Simulation summary

Nb(110)/B-terminated CuAl2-type Ta2B(001) stack by r²SCAN+rVV10 → work of interfacial separation per unit area 5.09 J m-2, W_ad (capped at 2γ_metal) 4.96 J m-2, contact angle 0 degrees, metal–substrate distance 1.57 Å
PtTe(0001)/Si3Ge(210) [diamond structure (310)] stack by r²SCAN+rVV10 (remark: this method failed a lab check: work of separation) → interface separation energy 0.94 J m-2
body-centered cubic W(100)/TbN(100) stack by r²SCAN+rVV10 (remark: this method failed a lab check: work of separation) → interface separation energy 2.65 J m-2
Ru(0001) on C(111) (diamond structure) by r²SCAN+rVV10 (remark: this method failed its lab check) → work of interfacial separation per unit area 2.78 J m-2, W_ad (capped at 2γ_metal) 2.78 J m-2, contact angle 98 degrees
TaGe2(10-10)/NbP(103) stack, coincidence cell 2 by r²SCAN+rVV10 → interface separation energy 2.45 J m-2, minimum distance across the interface d_min 2.42 Å, contact potential V_c -0.997 eV
P63/mmc WSe2(0001) on Fd-3m MgAl2O4(111) by r²SCAN+rVV10 → interface separation energy 0.741 J m-2, minimum distance across the interface d_min 2.43 Å, dipole potential step across the interface 0.324 eV
Cu2HgSiTe4(001)/Ga2Te5(121) stack by r²SCAN+rVV10 → interface separation energy 0.41 J m-2, minimum distance across the interface d_min 2.46 Å, dipole potential step across the interface -0.02 eV
Fm-3m BaTe(100) on P63mc CdSe(10-10) by r²SCAN+rVV10 → interface separation energy 0.44 J m-2, minimum distance across the interface d_min 2.84 Å, dipole potential step across the interface -1.14 eV
MgCl2(0001)/ZnSiN2(100) stack by r²SCAN+rVV10 → interface separation energy 0.288 J m-2, minimum distance across the interface d_min 3.21 Å, dipole potential step across the interface -0.197 eV
PtTe2(0001)/Pb3O4(110) stack by r²SCAN+rVV10 (remark: this method failed a lab check: work of separation) → interface separation energy 0.300 J m-2
In(101)/Zr3AlN(001) stack by r²SCAN+rVV10 → interface separation energy 2.28 J m-2, minimum distance across the interface d_min 2.84 Å, contact potential V_c 0.0183 eV
I4/mmm Sr4P2O(001) on P-4m2 CdZnTe2(100) [zincblende (110)] by r²SCAN+rVV10 → interface separation energy 0.714 J m-2, minimum distance across the interface d_min 2.40 Å, dipole potential step across the interface -1.31 eV
Au(110)/SrZrN2(10-14) stack by r²SCAN+rVV10 (remark: this method failed a lab check: work of separation) → interface separation energy 1.58 J m-2
La3TaO7(110)/AgScSe2(0001) stack by r²SCAN+rVV10 → interface separation energy 1.74 J m-2, minimum distance across the interface d_min 2.29 Å, dipole potential step across the interface -1.18 eV
Sr2GeSe4(100)/MgS(100) stack by r²SCAN+rVV10 → interface separation energy 0.383 J m-2, minimum distance across the interface d_min 2.85 Å, dipole potential step across the interface -0.637 eV
Ar(110)/YFeO3(100) stack by r²SCAN+rVV10 → interface separation energy 0.17 J m-2, minimum distance across the interface d_min 3.23 Å, dipole potential step across the interface -0.44 eV
Fddd TiGe2(010) on P42/ncm AuI(001) by r²SCAN+rVV10 (remark: this method failed a lab check: work of separation) → interface separation energy 0.31 J m-2
Ag(111)/t-ZrO2(100) stack, coincidence cell 4 by r²SCAN+rVV10 (remark: this method failed a lab check: work of separation) → interface separation energy 0.942 J m-2
CaPdF6(01-12)/SnTe(110) stack by r²SCAN+rVV10 → interface separation energy 1.68 J m-2, minimum distance across the interface d_min 2.00 Å, dipole potential step across the interface 1.79 eV
SrGeO3(11-1)/YCuO2(10-10) stack by r²SCAN+rVV10 → interface separation energy 0.997 J m-2, minimum distance across the interface d_min 2.24 Å, dipole potential step across the interface -0.700 eV
Ni3P(110)/rhombohedral GeTe(11-20) stack by r²SCAN+rVV10 (remark: this method failed a lab check: work of separation) → interface separation energy 1.45 J m-2
Ir(001)/fluorite-type SrF2(111) stack by r²SCAN+rVV10 (remark: this method failed a lab check: a work of adhesion's change between two substrates) → work of interfacial separation per unit area 0.610 J m-2, W_ad (capped at 2γ_metal) 0.612 J m-2, contact angle 146 degrees
Li(110)/V-terminated aluminium diboride-type VB2(0001) stack by r²SCAN+rVV10 → work of interfacial separation per unit area 2.13 J m-2, W_ad (capped at 2γ_metal) 1.10 J m-2, contact angle 0 degrees, metal–substrate distance 2.41 Å
Bi3Se4(0001)/Ru(0001) stack by r²SCAN+rVV10 → interface separation energy 2.17 J m-2, minimum distance across the interface d_min 2.43 Å, contact potential V_c -0.468 eV